## Ca₃RhZn₃ [No. 12]
r²SCAN results
electronic DOS at the Fermi energy: 0.64 per eV per atom

## CeCoSi [No. 129]
r²SCAN results
electronic DOS at the Fermi energy: 0.89 per eV per atom

## TaNiGe [P4/nmm]
r²SCAN results
electronic DOS at the Fermi energy: 0.46 per eV per atom

## Y₄GeTe₃ [No. 65]
r2SCAN+rVV10 results
electronic DOS at the Fermi energy: 0.37 per eV per atom

## La₂Ni₃ZnGe₄ [No. 115]
r²SCAN results
electronic DOS at the Fermi energy: 0.43 per eV per atom

## La₃Ni₂Ru₄ [No. 2]
r²SCAN results
electronic DOS at the Fermi energy: 0.69 per eV per atom

## MgTi₂Ga₂ [No. 127]
r²SCAN results
electronic DOS at the Fermi energy: 0.34 per eV per atom

## Ti₃MoGa₂C₂ [No. 156]
r²SCAN results
electronic DOS at the Fermi energy: 0.24 per eV per atom

## Ag₃RuBr₇ [No. 8]
r2SCAN+rVV10 results
electronic DOS at the Fermi energy: 0.11 per eV per atom

## RbK₂Te₃ [No. 63]
r2SCAN+rVV10 results
electronic DOS at the Fermi energy: 0.28 per eV per atom

## CoRuSi [Pnma]
r²SCAN results
electronic DOS at the Fermi energy: 0.44 per eV per atom

## Ag₅Zn₂ [No. 15]
r²SCAN results
electronic DOS at the Fermi energy: 0.24 per eV per atom

## Ce₂NiS₄ [No. 11]
r²SCAN results
electronic DOS at the Fermi energy: 0.71 per eV per atom

## BaCuZn [No. 12]
r²SCAN results
electronic DOS at the Fermi energy: 0.60 per eV per atom

## Ba2Pt3AuZn4 [P-4m2]
r²SCAN results
electronic DOS at the Fermi energy: 0.32 per eV per atom

## Ag₅Au₆Ga [No. 71]
r²SCAN results
electronic DOS at the Fermi energy: 0.28 per eV per atom